Task: estimate the r²SCAN result for Sn2SeS (space group R3m).
Answer: total spin moment 0.00 μB per formula unit

Q: What does r²SCAN give for MnNi5Ga2 (space group Fmmm) (remark: another spin order may be lower)?
A: The total spin moment is 5.21 μB per formula unit.

Q: What does r²SCAN give for Mn3HgB (space group Pm-3m)?
A: The total spin moment is 10.02 μB per formula unit.

Task: estimate the r²SCAN result for ScZrN2 (space group I4_1/amd).
Answer: total spin moment 0.00 μB per formula unit

Q: What does r²SCAN give for K3La2Ta3O12 (space group P1)?
A: The total spin moment is 0.00 μB per formula unit.

Q: What does r²SCAN+rVV10 give for spinel Y2CdSe4?
A: The total spin moment is 0.00 μB per formula unit.

Task: estimate the r²SCAN result for Cs2CaSnF6 (space group Fm-3m).
Answer: total spin moment 0.00 μB per formula unit

Task: estimate the r²SCAN result for LiSn4 (space group P-6m2).
Answer: total spin moment 0.00 μB per formula unit

Task: estimate the r²SCAN+U result for KLaCo2O5 (space group P4/mmm).
Answer: total spin moment 0.00 μB per formula unit

Task: estimate the PBEsol result for CoAg (space group R-3m) (remark: another spin order may be lower).
Answer: total spin moment 1.81 μB per formula unit

Q: What does HSE06 give for Mn6NiAs2 (space group P-62m) (remark: another spin order may be lower)?
A: The total spin moment is 27.50 μB per formula unit.

Task: estimate the PBE+U result for Li2Ni3SbO8 (space group R-3m) (remark: another spin order may be lower).
Answer: total spin moment 3.00 μB per formula unit

Q: What does HSEsol give for GaAl31Si16Te16 (space group P2)?
A: The total spin moment is 0.00 μB per formula unit.

Task: estimate the r²SCAN+rVV10 result for Cs2SiF6 (space group Fm-3m).
Answer: total spin moment 0.00 μB per formula unit

Task: estimate the r²SCAN+rVV10 result for CsNb2ReSe6 (space group P-6).
Answer: total spin moment 0.00 μB per formula unit

Q: What does B1WC give for CsRbCdNiF6 (space group F-43m) (remark: not the ground state)?
A: The total spin moment is 2.0 μB per formula unit.

Task: estimate the r²SCAN result for Sc2NbWC3H (space group R3m).
Answer: total spin moment 0.00 μB per formula unit

Task: estimate the r²SCAN+U result for TlBa2Cr2F11 (space group I4/mmm).
Answer: total spin moment 0.00 μB per formula unit

Q: What does r²SCAN give for GdAl2Si2 (space group P-3m1)?
A: The total spin moment is 7.22 μB per formula unit.

Q: What does r²SCANh give for La7B2N9 (space group P3)?
A: The total spin moment is 0.00 μB per formula unit.

Q: What does rev-vdW-DF2 give for CsBiF4 (space group P2_1/c)?
A: The total spin moment is 0.00 μB per formula unit.

Q: What does PBE give for MnCoSn2O6 (space group R3) (remark: not the ground state)?
A: The total spin moment is 7.96 μB per formula unit.

Task: estimate the r²SCAN result for Ba2Sc2O5 (space group Pbam).
Answer: total spin moment 0.00 μB per formula unit

Q: What does r²SCAN+rVV10 give for niobium dioxide bromide (space group Pnma)?
A: The total spin moment is 0.00 μB per formula unit.

Task: estimate the r²SCAN result for Hf2LuCo9 (space group R-3m) (remark: another spin order may be lower).
Answer: total spin moment 11.37 μB per formula unit

Task: estimate the r²SCAN result for LiLuO2 (space group C2/c).
Answer: total spin moment 0.00 μB per formula unit

Q: What does r²SCAN+rVV10 give for PbTiO4 (space group Cmmm)?
A: The total spin moment is 0.00 μB per formula unit.

Q: What does r²SCAN+rVV10 give for CuAgAsP3 (space group P2_1)?
A: The total spin moment is 0.00 μB per formula unit.

Task: estimate the PBEsol result for Hf2TiFe4Ge4 (space group Immm) (remark: another spin order may be lower).
Answer: total spin moment 4.34 μB per formula unit

Q: What does r²SCAN give for MgRuF6 (space group P-31c)?
A: The total spin moment is 0.00 μB per formula unit.

Q: What does r²SCAN give for Li8Ba4Fe4Al4As11P (space group Cmm2)?
A: The total spin moment is 0.00 μB per formula unit.

Q: What does r²SCAN+rVV10 give for Y4Mg4ON2Se5BrF (space group P-1)?
A: The total spin moment is 0.00 μB per formula unit.